Q: What does PBE+D3(BJ) give for Al₃B₅P₈ (P3m1, trigonal)?
A: The volume of the unit cell (16 atoms) is 246.5 Å³.

Task: estimate the DFT-HSE06 result for AlIn₃SbN₃ (Pmm2, orthorhombic).
Answer: volume of the conventional unit cell (8 atoms) 142.6 Å³